| Compound | Symmetry | Functional | Result |
|---|---|---|---|
| BaFePu<sub>2</sub>N<sub>4</sub> | Cmcm | r2SCAN | barium 5p occupation number per atom 5.9; normalized first moment of the occupied Ba 5p projected density of states about E<sub>F</sub> -13.10 eV; iron 3d occupation number per atom 6.1; normalized first moment of the occupied Fe 3d projected density of states about E<sub>F</sub> -3.74 eV; plutonium 6d occupation number per atom 1.7; normalized first moment of the occupied Pu 6d projected density of states about E<sub>F</sub> -3.22 eV |
| TmTe<sub>2</sub> | P4/nmm | r2SCAN+rVV10 | thulium 5d occupation number per atom 2.0; tellurium 5s occupation number per atom 1.8; normalized first moment of the occupied Te 5s projected density of states about E<sub>F</sub> -11.85 eV; tellurium 5p occupation number per atom 4.4; normalized first moment of the occupied Te 5p projected density of states about E<sub>F</sub> -3.53 eV |
| Sc<sub>8</sub>P<sub>3</sub>NS<sub>4</sub> | R-3m | r2SCAN | scandium 3d occupation number per atom 1.8; normalized first moment of the occupied Sc 3d projected density of states about E<sub>F</sub> -3.40 eV; phosphorus 3p occupation number per atom 4.0; normalized first moment of the occupied P 3p projected density of states about E<sub>F</sub> -3.59 eV; nitrogen 2p occupation number per atom 4.3; normalized first moment of the occupied N 2p projected density of states about E<sub>F</sub> -4.00 eV |
| Ba<sub>3</sub>Au<sub>3</sub>As<sub>2</sub> | Cmcm | r2SCAN+rVV10 | barium 5p occupation number per atom 6.0; normalized first moment of the occupied Ba 5p projected density of states about E<sub>F</sub> -13.72 eV; gold 5d occupation number per atom 9.8; normalized first moment of the occupied Au 5d projected density of states about E<sub>F</sub> -4.40 eV; arsenic 4s occupation number per atom 1.8; normalized first moment of the occupied As 4s projected density of states about E<sub>F</sub> -10.52 eV |
| CrPaF<sub>6</sub> | I4/mmm | r2SCAN+U | chromium 3d occupation number per atom 4.2; Cr 3d-band center vs. VBM (occupied states) -2.20 eV; protactinium 6d occupation number per atom 1.1; Pa 6d-band center vs. VBM (occupied states) -7.34 eV; protactinium 5f occupation number per atom 1.7; Pa 5f-band center vs. VBM (occupied states) -2.38 eV |
| AgTaF6 | R-3 | r2SCAN | silver 4d occupation number per atom 10; Ag 4d-band center vs. VBM (occupied states) -0.50 eV; tantalum 5d occupation number per atom 2.0; Ta 5d-band center vs. VBM (occupied states) -5.77 eV; fluorine 2p occupation number per atom 5.5; F 2p-band center vs. VBM (occupied states) -4.35 eV |
| Hf<sub>2</sub>Fe<sub>2</sub>Co<sub>5</sub> | Fmmm | r2SCAN | hafnium 5d occupation number per atom 3.2; normalized first moment of the occupied Hf 5d projected density of states about E<sub>F</sub> -2.72 eV; iron 3d occupation number per atom 6.8; normalized first moment of the occupied Fe 3d projected density of states about E<sub>F</sub> -2.85 eV; cobalt 3d occupation number per atom 7.8; normalized first moment of the occupied Co 3d projected density of states about E<sub>F</sub> -2.60 eV |
| (VO)<sub>3</sub>(AsO<sub>4</sub>)<sub>2</sub>·2H<sub>2</sub>O | P-1 | r2SCAN+U | vanadium 3d occupation number per atom 2.9; V 3d-band center vs. VBM (occupied states) -3.52 eV; hydrogen 1s occupation number per atom 0.4; H 1s-band center vs. VBM (occupied states) -8.28 eV; arsenic 4s occupation number per atom 0.5; As 4s-band center vs. VBM (occupied states) -10.01 eV |
| Au<sub>14</sub>GaGe | Amm2 | r2SCAN | germanium 4s occupation number per atom 1.7; normalized first moment of the occupied Ge 4s projected density of states about E<sub>F</sub> -8.02 eV; germanium 4p occupation number per atom 2.8; normalized first moment of the occupied Ge 4p projected density of states about E<sub>F</sub> -4.32 eV |
| Sc<sub>4</sub>SBr<sub>6</sub> | Pbam | r2SCAN+rVV10 | scandium 3d occupation number per atom 1.9; normalized first moment of the occupied Sc 3d projected density of states about E<sub>F</sub> -3.22 eV; sulfur 3p occupation number per atom 4.6; normalized first moment of the occupied S 3p projected density of states about E<sub>F</sub> -6.08 eV; bromine 4p occupation number per atom 5.4; normalized first moment of the occupied Br 4p projected density of states about E<sub>F</sub> -5.22 eV |
| Mg<sub>3</sub>Pd<sub>6</sub>Zn | P2<sub>1</sub>/m | r2SCAN | palladium 4d occupation number per atom 9.6; normalized first moment of the occupied Pd 4d projected density of states about E<sub>F</sub> -2.94 eV; zinc 3d occupation number per atom 10; normalized first moment of the occupied Zn 3d projected density of states about E<sub>F</sub> -7.27 eV |
| LaGdNi4In2 | Pmm2 | r2SCAN | indium 5p occupation number per atom 2.2; normalized first moment of the occupied In 5p projected density of states about E<sub>F</sub> -2.59 eV |
| LaCuZnGe2 | I-4m2 | r2SCAN | zinc 3d occupation number per atom 9.9; normalized first moment of the occupied Zn 3d projected density of states about E<sub>F</sub> -8.24 eV; germanium 4s occupation number per atom 1.4; normalized first moment of the occupied Ge 4s projected density of states about E<sub>F</sub> -9.41 eV; germanium 4p occupation number per atom 3.3; normalized first moment of the occupied Ge 4p projected density of states about E<sub>F</sub> -3.57 eV |
| Cs<sub>2</sub>HgB<sub>9</sub>Se<sub>9</sub> | P-1 | r2SCAN | cesium 5p occupation number per atom 6.0; Cs 5p-band center vs. VBM (occupied states) -7.93 eV; mercury 5d occupation number per atom 9.9; Hg 5d-band center vs. VBM (occupied states) -6.23 eV; boron 2p occupation number per atom 2.3; selenium 4p occupation number per atom 4.4 |
| Ca<sub>2</sub>LaFe<sub>3</sub>O<sub>8</sub> | Pmc2<sub>1</sub> | r2SCAN+U | oxygen 2p occupation number per atom 5.2; O 2p-band center vs. VBM (occupied states) -2.71 eV |
| Pd7AuAs2 | I4/mmm | r2SCAN | arsenic 4p occupation number per atom 3.4; normalized first moment of the occupied As 4p projected density of states about E<sub>F</sub> -5.18 eV |